According to PBEsol, BeReN2 (space group P6_3/mmc) has a conventional cell volume (8 atoms) of 65.29 Å³. At the r2SCAN level, CoNi3 (space group I4/mmm) shows a conventional cell volume (Z = 2) of 84.38 Å³. According to r2SCAN+D4, Bi2Si2Se3I2 (space group P-3m1) has a volume of the unit cell (Z = 1) of 275.0 Å³ and a volume per atom of 30.56 Å³. According to SevenNet-l3i5 (machine-learned potential), CdSnHg2S4 (space group P4/mmm) has a unit cell volume (8 atoms) of 177.9 Å³. At the r2SCAN+rVV10 level, Au2Ir2Te5 (space group P21/m) shows a unit cell volume of 426.1 Å³ and a number of atoms in the cell of 18. At the PET-OMAD-S (machine-learned potential) level, TaAsO5 (space group P4/nmm) shows a volume of the unit cell (14 atoms) of 181.0 Å³. According to SevenNet-0 (machine-learned potential), Ni3Sb (space group Pm-3m) has a cell volume V of 51.64 Å³, a number of formula units Z of 1 and a volume per atom of 12.91 Å³. According to rSCAN, LiPb2ReO6 (space group Fm-3m) has a unit cell volume of 496.2 Å³, a number of atoms in the cell of 40 and a volume per atom of 12.41 Å³. At the r2SCAN level, YAG (Y3Al5O12) (space group Ia-3d) shows a cell volume V of 1733 Å³ and a number of formula units Z of 8. At the r2SCAN+rVV10 level, Pd2CoCuIn8 (space group I4/mmm) shows a cell volume (Z = 2) of 494.4 Å³. According to HSE06, germanium diselenide (space group I4/mcm) has a cell volume of 266.9 Å³ and a number of atoms in the cell of 12. According to HISS, LiGaSSe (space group I212121) has a unit cell volume (Z = 4) of 340.6 Å³. According to PET-OMat-S (machine-learned potential), Sc3AlN4 (space group R-3m) has a volume of the conventional unit cell (hexagonal axes) of 258.3 Å³ and a number of formula units Z of 3. According to r2SCAN+rVV10, Li2PbTeO6 (space group R-3) has a volume of the conventional unit cell (hexagonal axes, 60 atoms) of 705.0 Å³. At the PET-OMAD-S (machine-learned potential) level, Ca2TiSnO6 (space group P4/mmm) shows a unit cell volume of 121.8 Å³ and a number of formula units Z of 1. At the PBE level, half-Heusler zirconium nickel tin shows a unit cell volume of 232.6 Å³, a number of atoms in the cell of 12 and a volume per atom of 19.38 Å³. According to HSE06+D3, LiYSn3Te5 (space group R3m) has a unit cell volume (hexagonal axes) of 874.2 Å³ and a number of formula units Z of 3. According to PBE+U, TlFeGaF6 (space group P4_2nm) has a unit cell volume of 275.8 Å³ and a number of formula units Z of 2. According to AM05, B2PSb (space group R3m) has a unit cell volume (hexagonal axes) of 178.7 Å³ and a number of formula units Z of 3. At the r2SCAN level, Ti4Ir2N3 (space group P-3m1) shows a unit cell volume (Z = 1) of 101.8 Å³ and a volume per atom of 11.31 Å³. At the PET-OMat-S (machine-learned potential) level, PtAu3Ag (space group P1) shows a unit cell volume (10 atoms) of 173.4 Å³. At the r2SCAN+D3(BJ) level, InPbS3 (space group P-31m) shows a unit cell volume (Z = 2) of 277.3 Å³. At the r2SCAN level, TiIrGeSi (space group P4mm) shows a volume of the conventional unit cell of 57.70 Å³ and a number of formula units Z of 1. At the r2SCAN level, CoHf2N2 (space group I4/mmm) shows a volume of the unit cell (Z = 2) of 116.6 Å³.